CrF$_6$HgK$_2$ [Fm$\bar{3}$m] | r2SCAN+U | largest atomic moment: 2.48 μB | magnetisation: 0.28 T | lead of parallel spins over the best other order: 120 meV per magnetic atom
CoO$_6$Pb$_2$Ti [I4mm] | r2SCAN+U (remark: the magnetic order is undecided) | net magnetic moment: 0.00 μB/atom
HgMgTe$_3$Zn [P3m1] | DFT (PBEsol) (remark: without LO-TO splitting) | highest zone-center phonon frequency: 264 cm-1
AcITe [P4/nmm] | r2SCAN+rVV10 | calculated band gap: 1.08 eV
C$_4$HfTa$_3$ [P4/mmm], constrained to the Ta$_3$TiC$_4$ lattice | DFT (PBEsol) | density of states within about 0.2 eV of the Fermi level: 0.296 states/eV per atom
BaF$_{12}$P$_2$ [P$\bar{4}$2$_1$m] | DFT (r2SCAN) | electronic permittivity by r2SCAN: 1.88
B2S2O9 [C2] | DFT (r2SCAN) | electronic permittivity: 2.59
CrLuO$_3$ [Pnma] | hybrid DFT (HSE06) | formation energy: -3.04 eV/atom
monoclinic AlGaO$_3$, (001) surface plane, 11.1-Å-thick slab | DFT (PBEsol) | surface electron affinity: 4.82 eV
CsCl-type CdSc | PET-MAD-S 1.6 (machine-learned potential) | volume: 22.0 Å³/atom
Na4LiIBr4 [Cmc21] | DFT (PBE) | net magnetic moment: 0.00 μB/atom
B$_4$O$_{12}$Si$_3$ [I$\bar{4}$3d] | DFT (r2SCAN) | electronic permittivity: 2.17
Cs2LiAlF6 [Fm-3m] | r2SCAN0 | calculated band gap: 10.74 eV
NaCl-type BaSe | vdW-DF-C09 | mean electron effective mass: 0.36 m_e
cubic perovskite KO$_3$Ta, uniaxial [001] strain of -1.5% | DFT (PBEsol) | lowest optical phonon at the zone centre (negative if imaginary): -26.49 cm⁻¹
K3BaMgAu [P4/nmm] | DFT (r2SCAN) | formation energy: -0.29 eV/atom
rock-salt HfN [Fm$\bar{3}$m], -3.6% equibiaxial strain in (110) | DFT (PBEsol) | electron-phonon coupling constant λ: 0.669 | electrons' mean free path at 300 K: 7.168 nm
TlSe-type InSe$_2$Tl | r2SCAN+rVV10, averaged at 300 K | mean hole mass: 0.48 mₑ
Cu$_4$Lu$_5$Y [P4/m] | DFT (r2SCAN) | volume: 21.8 Å³/atom
matlockite-type FIPb | HSE06+D3 (remark: without LO-TO splitting) | highest zone-center phonon frequency: 265 cm-1
AgFe$_2$KTe$_4$ [P2] | r2SCAN+rVV10 | energy above competing phases: 42 meV/atom
CHf$_2$O [P$\bar{3}$m1] | DFT (PBEsol) | volume: 11.9 Å³/atom
Cs$_2$MgPb [Cmcm] | DFT (r2SCAN) | net magnetic moment: 0.00 μB/atom
GeMoSiW [P3m1] | DFT (PBEsol) | density of states within about 0.2 eV of the Fermi level: 0.355 states/eV per atom | mean Fermi velocity: 4.202 10⁵ m/s | shear modulus (Hill average): 110.9 GPa | Young's modulus (Hill average): 283.8 GPa | elastic constant C11: 285.8 GPa | elastic constant C12: 136.0 GPa
MgTe$_3$Zn$_2$ [P3m1] | DFT (PBE) | formation energy: -0.59 eV/atom
Bi$_2$O$_5$Se [Cc] | r2SCAN+rVV10 | density: 8.35 g/cm³ | cohesive energy: 3.99 eV/atom
Mg$_4$P$_2$Te [Fd$\bar{3}$m] | r2SCAN, harmonic | lowest optical phonon at Γ (negative if imaginary) by r2SCAN: 82 cm⁻¹ | highest phonon at Γ without the LO shift by r2SCAN: 394 cm⁻¹ | lowest phonon among the waves that double the cell (negative if imaginary) by r2SCAN: 56 cm⁻¹ | most imaginary phonon (negative, or 0 if there is none) by r2SCAN: 0 cm⁻¹ | top of the phonon spectrum by r2SCAN: 399 cm⁻¹ | mean phonon frequency by r2SCAN: 218 cm⁻¹
PtRh [P4/mmm] | r2SCAN+rVV10 | volume: 14.4 Å³/atom
Au$_3$In$_8$Tl [Pm$\bar{3}$m] | DFT (r2SCAN) | volume: 25.3 Å³/atom
F$_3$Mn [C2/c] | PBE+U | largest atomic moment: 3.32 μB | magnetisation: 0.84 T | lead of parallel spins over the best other order: 10 meV per magnetic atom; vs lab value: ordered moment = 4 μB (monoclinic, for Mn, neutron diffraction)
B$_6$VZr$_2$ [R$\bar{3}$m] | DFT (PBEsol) | bulk modulus: 257 GPa
BiSbTi$_6$ [Pm$\bar{3}$] | DFT (PBE) | density: 7.03 g/cm³ | energy above competing phases: 3 meV/atom | cohesive energy: 4.86 eV/atom | states at Fermi level: 1.92 per eV per atom